We ran DFT-r2SCAN on ordered W2.5Mo0.5Cr2 (space group P4/mmm) and found that its Mo-site Vzz is 3.40 ×10²¹ V/m², its η of the EFG at Mo is 0.00, its magnitude of the Mo quadrupole coupling constant is 1.81 MHz and its highest Mo NQR frequency is 0.543 MHz.
We ran DFT-PBEsol on Mg2AgGaSe4 (space group I-42m) and found that its c13 is 45.88 GPa, its c33 is 62.53 GPa, its c44 is 21.83 GPa, its Poisson's ratio (Hill) is 0.361, its longitudinal sound velocity vl (polycrystalline) is 4.085 km s⁻¹ and its transverse sound velocity vt of the polycrystalline aggregate is 1.904 km s⁻¹.
When a (0001)-oriented surface of K2LiRuH6 (space group P-3m1) is calculated with DFT-r2SCAN (remark: perhaps lowered by a distortion), the specific surface energy is 0.29 J m-2.
When C6H16Cl2N2Pd (space group Cc) is calculated with r2SCAN+rVV10, the electron DOS effective mass is 8.2 m_e, the conduction band effective density of states Nc at 300 K is 5.9e+20 per cm³, the spacing of the two lowest CBs is 0.00 eV, the hole eff. mass is 12 m_e, the hole density-of-states effective mass is 9.6 m_e and the 300 K effective density of valence-band states NV is 7.5e+20 per cm³.
We ran r2SCAN+rVV10 on SrTeO4 (space group P21/c) and found that its B0 is 55 GPa.
We ran DFT-r2SCAN on Y2Co3Ru (space group P6_3/mmc) and found that its L* is 80, its CIE a* is 2, its b* is -3 and its CIELAB chroma C* is 3.
When holes in Cu(C4H4N2)(SCN) (space group P21) is calculated with r2SCAN + spin-orbit coupling, the maximum S²σ/τ at 300 K is 16 ×10¹⁰ W/(m K² s), the maximum S²σ/τ at 600 K is 28 ×10¹⁰ W/(m K² s) and the maximum S²σ/τ at 900 K is 33 ×10¹⁰ W/(m K² s).
When YHfRu2 (space group P4/mmm) is calculated with DFT-r2SCAN, the volume is 18.1 Å³/atom.
When YAgGa6 (space group P4/mmm) is calculated with DFT-r2SCAN, the average QTAIM atomic volume of Y is 18.0 Å^3, the average QTAIM atomic volume of Ag is 19.2 Å^3 and the average QTAIM atomic volume of Ga is 19.3 Å^3.
We ran DFT-r2SCAN on FeNiAs (space group Pm) and found that its E_f is -0.13 eV per atom.
When YAP (YAlO3) is calculated with Boltzmann equation in r2SCAN, the off-diagonal share of the lattice thermal conductivity at 300 K from r2SCAN Boltzmann transport is 5.36 %, the max/min LTC anisotropy at 300 K (DFT-r2SCAN + BTE) is 1.26, the lattice contribution to the thermal conductivity along the least conducting axis at 300 K, calculated by solving the BTE with the r²SCAN functional is 9.74 W/m·K, the average frequency-normalised phonon broadening at 300 K at the r2SCAN level is 1.5 % and the directionally averaged lattice thermal conductivity κL at 300 K from the r2SCAN phonon BTE is 11.29 W/m·K. In experiments on it, the thermal conductivity is 11 W/(m K) (orthorhombic, single crystal, 300 K, undoped).
We ran spin-polarised G0W0@HSE06 (with r2SCAN+U's spin-orbit coupling added) on Cu3MnInSnO6 (space group C2) (start: HSE06) and found that its Eg (HSE06+G0W0+SOC) is 2.43 eV, its CBM spin splitting (G0W0+SOC, HSE06 starting point) is 0.00 eV and its energy of the lowest unoccupied d state above the CBM (G0W0 on HSE06, with SOC) is 3.38 eV.